DFT results

According to PBEsol+D3(BJ), Ga5AuTe8 (space group P-42m) (remark: doubtful: it includes the strain energy of another functional's geometry) has a formation energy of -0.18 eV per atom.
At the r2SCAN level, Ni10ErSi2 (space group P4/nmm) shows a formation energy of -0.43 eV per atom.
At the r²SCAN+rVV10 level, In2Mg2Se5 (space group P-3m1) shows a volume of 25.6 Å³ per atom.
At the r²SCAN+U level, FePm2LiO6 (space group R-3) shows a mean Bader basin volume (Li) of 2.6 Å³, a mean Bader basin volume (Pm) of 15.1 Å³, a mean Bader basin volume (Fe) of 5.9 Å³ and a mean Bader basin volume (O) of 11.6 Å³.